Calculated properties

amorphous Hf59La24Al17 oxide by r²SCAN with HSE06's shift (remark: a learned potential made the glass) → calculated Eg (Tauc) 5.498 eV, refractive index at a wavelength of 633 nm 2.016
KLiCdO2 (P3m1) by DFT-PBEsol → Debye temperature from elastic constants 372.5 K